r²SCAN gives SmAuIn (#189) a mean Bader basin volume V_Bader of Sm of 19.4 Å3, a mean Bader basin volume V_Bader of Au of 28.2 Å3 and a mean Bader basin volume V_Bader of In of 23.2 Å3.